Simulation summary

r2SCAN with HSE06 band edges gives vanadium at the tungsten position in Ba₂SrWO₆ [R-3] a ZPL energy for electron capture by the 0 charge state of 2.97 eV, a Franck–Condon relaxation energy on electron trapping by the 0 charge state of 1.59 eV, a mean phonon energy of the q → q − 1 electron-capture transition with q = 0 of 54 meV, a lower limit of the Huang-Rhys parameter for electron capture at q = 0 of 29.5, a classical electron capture barrier ΔEb (initial charge 0) of 0.30 eV and a peak emission energy Eem for electron capture at charge 0 (if radiative) of 1.37 eV.
r2SCAN + spin-orbit coupling predicts that Sr₃Al₂N₄ [C2/c] has a spin splitting ΔEVB of 0.00 meV, a k-linear spin-splitting coefficient of the valence band of 0.00 eV Å, a conduction-electron spin splitting of 0.00 meV and a conduction-band spin-splitting coefficient α of 0.00 eV Å.